Calculated properties

## Ag1 Al2 Cu1 (No. 225)
PBEsol results
volume of the unit cell: 232.7 Å³
number of atoms in the cell: 16

## Ag2 Ba1 Se2 Si1 Te2 (No. 5)
SevenNet-l3i5 (machine-learned potential) results
unit cell volume: 476.9 Å³
number of atoms in the cell: 16

## Co4 Mn3 Si1 (No. 139)
r²SCAN results
unit cell volume: 178.9 Å³
number of formula units Z: 2

## Cr2 Hf3 In3 (No. 71)
HSE03 results
remark: not the ground state
unit-cell volume (Z = 2): 325.2 Å³
volume per atom: 20.33 Å³

## Au1 Cu1 N1 Ni2 (No. 123)
SevenNet-0 (machine-learned potential) results
volume of the unit cell (5 atoms): 58.12 Å³

## Dy1 O2 Te1 Y1 (No. 14)
r²SCAN results
cell volume V (Z = 4): 386.2 Å³
volume per atom: 19.31 Å³

## C1 N2 V3 (No. 155)
PBE results
unit-cell volume (hexagonal axes): 158.8 Å³
number of formula units Z: 3
volume per atom: 8.821 Å³

## Ni2TiAl (Fm-3m)
r²SCAN results
unit-cell volume: 199.8 Å³
number of formula units Z: 4

## O1 Sn2 V6 (No. 225)
r²SCAN results
cell volume: 499.2 Å³
number of formula units Z: 4

## Ag7 Au1 Bi2 In4 Sb2 (No. 8)
r²SCAN results
volume of the unit cell (Z = 2): 726.1 Å³

## Pu1 Sb2 (No. 64)
r²SCAN+rVV10 results
unit cell volume: 667.0 Å³
number of formula units Z: 8

## K1 La1 S1 Se2 Sr1 (No. 63)
HSE06 results
cell volume (Z = 4): 1463 Å³

## C1 Hf1 (No. 186)
PET-OMat-S (machine-learned potential) results
volume of the conventional unit cell: 122.1 Å³
number of atoms in the cell: 8

## In1 O2 Pb1 (No. 123)
AM05 results
unit cell volume: 64.83 Å³
number of atoms in the cell: 4

## MgAl2P2 (P63/mmc)
MACE-MPA-0 (machine-learned potential) results
unit cell volume: 198.3 Å³
number of atoms in the cell: 10

## Ag1 Pt5 (No. 189)
SevenNet-l3i5 (machine-learned potential) results
unit-cell volume (Z = 1): 98.71 Å³
volume per atom: 16.45 Å³

## ordered Ge₀.₁Si₂.₉N₄ (No. 6)
r²SCAN results
volume of the conventional unit cell (70 atoms): 732.2 Å³
volume per atom: 10.46 Å³

## Hf1 Pt1 Se4 (No. 2)
rev-vdW-DF2 results
cell volume (Z = 2): 288.8 Å³

## Ag1 Au1 Mg1 Sr1 (No. 160)
MACE-MPA-0 (machine-learned potential) results
cell volume V (hexagonal axes): 313.5 Å³
number of atoms in the cell: 12

## ordered CuCl₀.₅I₀.₅ (No. 99)
r²SCAN+D4 results
unit cell volume (4 atoms): 89.71 Å³
volume per atom: 22.43 Å³

## rock-salt GaN (Fm-3m)
r²SCAN results
volume of the conventional unit cell (Z = 4): 75.65 Å³
volume per atom: 9.456 Å³

## Al1 Cr2 O6 Y1 (No. 146)
MACE-MPA-0+D3(BJ) (machine-learned potential) results
cell volume (hexagonal axes): 320.3 Å³
number of formula units Z: 3

## Ag2GaAlO4 (P-6m2)
r²SCAN results
conventional cell volume: 183.8 Å³
number of formula units Z: 2
volume per atom: 11.49 Å³

## Mo1 Nb1 W4 (No. 2)
BEEF-vdW results
cell volume V (6 atoms): 98.45 Å³